DFT results

At the GGA-PBEsol level, S_O in CsO (Cmce, #64) (1 in 16) shows a theoretical widest gap in the density of states around EF of 1.868 eV and a theoretical E_LUMO − E_HOMO of 1.868 eV.